DFT results

Rh2Se (space group Cmcm) was studied in r2SCAN+rVV10, where its energy above the convex hull equals 73 meV per atom, its cohesive energy equals 5.00 eV per atom, its DOS(EF) equals 0.47 per eV per atom, its unrenormalized Sommerfeld coefficient γ0 equals 3.36 mJ/(mol K²) and its ρ equals 8.74 g/cc.
PuInCsSe3 (space group P21/m) was studied in r2SCAN+rVV10, where its energy above the convex hull equals 77 meV per atom, its cohesive energy equals 3.93 eV per atom, its DOS(EF) equals 0.41 per eV per atom, its unrenormalized Sommerfeld coefficient γ0 equals 5.76 mJ/(mol K²), its ρ equals 5.91 g/cc and its formation energy per atom including spin-orbit coupling equals -1.378 eV per atom.
IrRhO4 (space group Cmmm) was studied in DFT (r2SCAN), where its energy above the convex hull equals 0.0 meV per atom, its cohesive energy equals 4.97 eV per atom, its DOS(EF) equals 0.40 per eV per atom, its unrenormalized Sommerfeld coefficient γ0 equals 5.58 mJ/(mol K²), its ρ equals 9.46 g/cc and its formation energy per atom including spin-orbit coupling equals -1.001 eV per atom.
Within DFT (r2SCAN), stannite CoCu2SiS4 is found to have a phonon entropy at 50 K of 20.8 J/(mol K), a phonon entropy at 100 K of 66.4 J/(mol K), a phonon entropy at 200 K of 152.0 J/(mol K), a phonon entropy at 298 K of 217.6 J/(mol K), a phonon entropy at 600 K of 346.4 J/(mol K) and a phonon entropy at 1000 K of 446.4 J/(mol K).
Cu2MgCa2 (space group Immm) was studied in DFT (r2SCAN), where its energy above the convex hull equals 19 meV per atom, its cohesive energy equals 2.83 eV per atom, its DOS(EF) equals 0.61 per eV per atom, its unrenormalized Sommerfeld coefficient γ0 equals 7.20 mJ/(mol K²) and its ρ equals 3.35 g/cc.
Zn4Ag3Ca2 (space group Fmmm) was studied in DFT (r2SCAN), where its energy above the convex hull equals 96 meV per atom, its cohesive energy equals 2.24 eV per atom, its DOS(EF) equals 0.41 per eV per atom, its unrenormalized Sommerfeld coefficient γ0 equals 8.82 mJ/(mol K²) and its ρ equals 6.21 g/cc.
Au2LaBa (space group P21/m) was studied in DFT (r2SCAN), where its energy above the convex hull equals 43 meV per atom, its cohesive energy equals 4.00 eV per atom, its DOS(EF) equals 0.89 per eV per atom, its unrenormalized Sommerfeld coefficient γ0 equals 8.36 mJ/(mol K²), its ρ equals 9.24 g/cc and its formation energy per atom including spin-orbit coupling equals -0.814 eV per atom.
GaCoFe (space group P-3m1) was studied in r2SCAN, quasi-harmonic to first order, at constant pressure, with the electrons' part, if any, where its CP (r²SCAN, T = 300 K) equals 72.0 J/(mol K).
Within DFT (r2SCAN), Cu3BS4 (space group I-42m) is found to have an energy above the convex hull of 0.0 meV per atom, a cohesive energy of 4.11 eV per atom, a DOS(EF) of 0.59 per eV per atom, an unrenormalized Sommerfeld coefficient γ0 of 11.12 mJ/(mol K²) and a ρ of 4.37 g/cc.
Ga2SrBr6 (space group P42/m) was studied in a learned potential, harmonic, on a structure that the potential relaxed and DFT didn't, where its MLIP ratio of the top to the bottom of the first phonon gap (1 if gapless) equals 1.08, its zero-point energy from a machine-learned potential equals 22.3 meV per atom and its vibrational contribution to the entropy at T = 298 K (ML potential) equals 417.6 J/(mol K).
PdSbO4 (space group I41md) was studied in DFT (r2SCAN), where its energy above the convex hull equals 0.0 meV per atom, its cohesive energy equals 4.05 eV per atom, its DOS(EF) equals 0.12 per eV per atom, its unrenormalized Sommerfeld coefficient γ0 equals 1.62 mJ/(mol K²), its ρ equals 6.99 g/cc and its formation energy per atom including spin-orbit coupling equals -1.048 eV per atom.
amorphous copper-molybdenum (50 at.% Cu and 50 at.% Mo) was studied in DFT (r2SCAN) (remark: a learned potential made the glass; the alloy has partly unmixed; some cells are partly ordered), where its phonon entropy at room temperature equals 4.08 k_B per atom and its zero-point vibrational energy (ZPVE) equals 30.9 meV per atom.
Within DFT (r2SCAN), Pd2Rh (space group Immm) is found to have an energy above the convex hull of 60 meV per atom, a cohesive energy of 4.49 eV per atom, a DOS(EF) of 0.69 per eV per atom, an unrenormalized Sommerfeld coefficient γ0 of 4.89 mJ/(mol K²) and a ρ of 11.87 g/cc.
Within r2SCAN+rVV10, BiGe4Te5 (space group Immm) is found to have an energy above the convex hull of 121 meV per atom, a cohesive energy of 3.13 eV per atom, a DOS(EF) of 0.37 per eV per atom, an unrenormalized Sommerfeld coefficient γ0 of 8.6 mJ/(mol K²), a ρ of 6.86 g/cc and a formation energy per atom including spin-orbit coupling of -0.004 eV per atom.
Zn7Ni2La3 (space group R-3m) was studied in DFT (r2SCAN), where its energy above the convex hull equals 76 meV per atom, its cohesive energy equals 2.94 eV per atom, its DOS(EF) equals 0.46 per eV per atom, its unrenormalized Sommerfeld coefficient γ0 equals 13.0 mJ/(mol K²) and its ρ equals 7.40 g/cc.
Ga2Ca6O (space group P21/c) was studied in DFT (r2SCAN), where its energy above the convex hull equals 63 meV per atom, its cohesive energy equals 3.27 eV per atom, its DOS(EF) equals 0.45 per eV per atom, its unrenormalized Sommerfeld coefficient γ0 equals 9.54 mJ/(mol K²) and its ρ equals 2.77 g/cc.
Co2BeO4 (space group Fd-3m) was studied in r2SCAN+U+rVV10, harmonic, at constant volume, where its r2SCAN+U harmonic constant-volume heat capacity at 298 K equals 106.4 J/(mol K).
Within PBEsol+DMFT, RhPt3 (space group Pm-3m) is found to have an electronic specific heat coefficient Cel/T of 20.600 mJ/(mol K²).
Bi2InTi8 (space group C2/m) was studied in DFT (r2SCAN), where its energy above the convex hull equals 36 meV per atom, its cohesive energy equals 4.21 eV per atom, its DOS(EF) equals 0.51 per eV per atom, its unrenormalized Sommerfeld coefficient γ0 equals 13.3 mJ/(mol K²), its ρ equals 7.26 g/cc and its formation energy per atom including spin-orbit coupling equals -0.151 eV per atom.
Within PBEsol+DMFT, AgCuNi12Zn2 (space group Cmmm) ((001)-plane biaxial strain: -2.25%) is found to have an electronic specific heat coefficient Cel/T of 157.26 mJ/(mol K²).
Within r2SCAN, harmonic, at constant volume, Ga3Mn (space group P42/mnm) is found to have a Cv (r2SCAN, harmonic, T = 298 K) of 93.6 J/(mol K).
amorphous silicon magnesium oxynitride (Si0.86Mg0.14O1.24N0.413) was studied in r2SCAN+rVV10 (remark: a learned potential made the glass), where its phonon entropy at room temperature equals 1.55 k_B per atom and its zero-point vibrational energy (ZPVE) equals 103 meV per atom.
CaGa2As2 (space group R-3m) was studied in DFT (r2SCAN), where its frequency of the lowest Γ-point optical mode (negative values denote imaginary frequencies) equals 75.09 cm^-1, its average linear CTE at room temperature equals 10.69 ppm/K, its linear thermal expansion coefficient perpendicular to the c axis at room temperature equals 10.73 ppm/K, its αc at room temperature equals 10.61 ppm/K, its overall Grueneisen parameter (T = 300 K) equals 1.169 and its isobaric heat capacity Cp at room temperature equals 119.20 J/(mol K).
Within r2SCAN+U, Np2TlBr8 (space group P-1) is found to have an energy above the convex hull of 52 meV per atom, a DOS(EF) of 0.31 per eV per atom, an unrenormalized Sommerfeld coefficient γ0 of 8.1 mJ/(mol K²), a ρ of 6.40 g/cc and a DOS at EF with SOC of 0.40 per eV per atom.
MoCaSiO5 (space group C2/c) was studied in r2SCAN+U, where its constant-volume heat capacity at 50 K equals 19.2 J/(mol K), its constant-volume heat capacity at 100 K equals 56.0 J/(mol K), its constant-volume heat capacity at 200 K equals 110.4 J/(mol K), its constant-volume heat capacity at 298 K equals 141.6 J/(mol K), its constant-volume heat capacity at 600 K equals 179.2 J/(mol K) and its constant-volume heat capacity at 1000 K equals 192.0 J/(mol K).
IrCa (space group P63/mmc) was studied in DFT (r2SCAN), where its energy above the convex hull equals 17 meV per atom, its cohesive energy equals 5.05 eV per atom, its DOS(EF) equals 0.26 per eV per atom, its unrenormalized Sommerfeld coefficient γ0 equals 1.24 mJ/(mol K²), its ρ equals 7.96 g/cc and its formation energy per atom including spin-orbit coupling equals -0.413 eV per atom.
Within r2SCAN+rVV10, GaAuBa2N (space group P21/m) is found to have an energy above the convex hull of 57 meV per atom, a cohesive energy of 3.91 eV per atom, a DOS(EF) of 0.40 per eV per atom, an unrenormalized Sommerfeld coefficient γ0 of 4.70 mJ/(mol K²), a ρ of 7.03 g/cc and a formation energy per atom including spin-orbit coupling of -0.693 eV per atom.
IrTiO3 (space group R-3m) was studied in PBEsol+DMFT, where its electronic specific heat coefficient Cel/T equals 45.405 mJ/(mol K²).
Fe2LaC2 (space group I4/mmm) was studied in PBEsol+DMFT, where its electronic specific heat coefficient Cel/T equals 8.860 mJ/(mol K²).
Within DFT (r2SCAN), InRu2Si (space group P4/mmm) is found to have an energy above the convex hull of 62 meV per atom, a cohesive energy of 5.26 eV per atom, a DOS(EF) of 0.53 per eV per atom, an unrenormalized Sommerfeld coefficient γ0 of 5.04 mJ/(mol K²) and a ρ of 9.97 g/cc.
CrZrV2O6 (space group R3) was studied in r2SCAN, quasi-harmonic to first order, at constant pressure, with the electrons' part, if any, where its CP (r²SCAN, T = 300 K) equals 191 J/(mol K).
Within DFT (r2SCAN), NiCoTi2 (space group P4/mmm) is found to have an energy above the convex hull of 39 meV per atom, a cohesive energy of 5.05 eV per atom, a DOS(EF) of 0.87 per eV per atom, an unrenormalized Sommerfeld coefficient γ0 of 8.24 mJ/(mol K²) and a ρ of 6.63 g/cc.